Calculated properties

formula; symmetry; functional; Re εr at 633 nm wavelength; optical dielectric constant (imaginary part, 633 nm)
orthorhombic CaCe3P4; Cmmm; r²SCAN; 11; 12
hexagonal AgNiSe2; P63/mmc; r²SCAN; 9.6; 10
monoclinic Ca5YTe6; C2/m; r2SCAN+rVV10; 5.5; 0.35
Nb3GeC2; P63/mmc; r²SCAN; -2.8; 22
orthorhombic Sr3Ga2Si3; Cmcm; r²SCAN; 6.6; 13
SrNi2Cu; R-3m; r²SCAN; -3.2; 14
hexagonal LaPdP; P63/mmc; r²SCAN; 11; 22
cubic La4AgGa12; Im-3m; r²SCAN; -8.3; 30
tetragonal Ti2PtGa; P4/mmm; r²SCAN; -0.92; 19
orthorhombic MgRh3Sn2; Cmmm; r²SCAN; 2.3; 14
Rh2Zn4GeSi; P-6m2; r²SCAN; 6.3; 12
tetragonal BaPdAuIn2; P4/nmm; r²SCAN; -13; 14